Simulation summary

1. cubic Ga7 Hf1 Sb8 (F-43m, #216): r²SCAN+rVV10 unit cell volume 1885 Å³, number of formula units Z 4, volume per atom 29.46 Å³
2. Sb3Se3O (P63/m): PBEsol unit cell volume 359.0 Å³, number of formula units Z 2
3. metallic rhodium: TPSS unit cell volume 54.98 Å³, number of atoms in the cell 4
4. hexagonal Al1 Cu5 (P-62m, #189): PET-OMAD-S (machine-learned potential) volume of the unit cell (Z = 1) 70.58 Å³
5. orthorhombic Li1 N4 Ti3 (Cmmm, #65): r²SCAN conventional cell volume (16 atoms) 148.3 Å³
6. cubic Bi1 Co4 In4 Sb3 (P-43m, #215): PET-OMat-S (machine-learned potential) cell volume V 244.4 Å³, number of formula units Z 1
7. orthorhombic ordered Ta<sub>0.5</sub>Nb<sub>0.5</sub>As<sub>0.5</sub>Sb<sub>0.5</sub> (Imm2, #44): PET-OMAD-S (machine-learned potential) volume of the unit cell 151.4 Å³, number of atoms in the cell 8
8. monoclinic Bi6 S1 Sb4 Se1 (C2/m, #12): PBEsol cell volume 707.0 Å³, number of formula units Z 2, volume per atom 29.46 Å³
9. orthorhombic Ba1 N2 Si1 (Cmce, #64): r²SCAN unit cell volume (Z = 8) 487.7 Å³, volume per atom 15.24 Å³
10. monoclinic Al7 As1 In1 N5 P2 (Pm, #6): TM unit cell volume (16 atoms) 229.6 Å³
11. orthorhombic Gd1 Lu1 O3 (Pnma, #62): PBE cell volume 281.3 Å³, number of atoms in the cell 20
12. ScInN2 (Fd-3m): MACE-MPA-0+D3(BJ) (machine-learned potential) unit cell volume 759.1 Å³, number of atoms in the cell 64, volume per atom 11.86 Å³
13. Nb2MnRu (Fm-3m): HSE12 unit cell volume (16 atoms) 238.4 Å³, volume per atom 14.90 Å³
14. orthorhombic Ac2 Ag1 Au3 (Pmm2, #25): r²SCAN volume of the unit cell 159.1 Å³, number of formula units Z 1, volume per atom 26.52 Å³
15. hexagonal Al4 Zr5 (P6<sub>3</sub>/mcm, #193): r²SCAN unit cell volume (Z = 2) 357.5 Å³, volume per atom 19.86 Å³
16. rhombohedral Al4 In1 N5 (R3m, #160): PET-OMat-S (machine-learned potential) unit cell volume (hexagonal axes) 349.6 Å³, number of formula units Z 3, volume per atom 11.65 Å³
17. tetragonal Al1 Ni12 Si3 (P4/mmm, #123): HSE06 unit cell volume 168.1 Å³, number of formula units Z 1
18. orthorhombic Nb1 Ru2 Zn1 (Immm, #71): HSE03 cell volume V 115.3 Å³, number of atoms in the cell 8
19. cubic Bi2 Cs1 (Fd-3m, #227): optB88-vdW unit-cell volume (Z = 8) 975.0 Å³
20. orthorhombic ordered Hf<sub>0.25</sub>Zr<sub>1.75</sub>N<sub>2</sub>O (Imm2, #44): HSE06 volume of the unit cell 702.8 Å³, number of atoms in the cell 40
21. hexagonal B8 Ru6 Ta7 (P6/m, #175): r²SCAN unit-cell volume (Z = 1) 243.8 Å³
22. C14 YOs<sub>2</sub>: r²SCAN+D4 unit cell volume (Z = 4) 213.2 Å³
23. monoclinic Ba1 Bi1 Fe1 La1 O6 (Cm, #8): SevenNet-0 (machine-learned potential) unit cell volume 296.4 Å³, number of formula units Z 2
24. rutile tin(IV) oxide (P4<sub>2</sub>/mnm, #136): r²SCAN unit cell volume 72.87 Å³, number of atoms in the cell 6, volume per atom 12.15 Å³